Simulation summary

Compound; Symmetry; Functional; Result
ordered MgSn0.5Si0.5N2; I-42m; LDA; "mean electronic dielectric constant ε∞ 5.309; directionally averaged long-wavelength refractive index 2.304; double refraction (ne − no) -0.189"
In3GaTeS3; Pm; r²SCAN+D3(BJ); "mean electronic dielectric constant ε∞ 9.230; directionally averaged long-wavelength refractive index 3.038"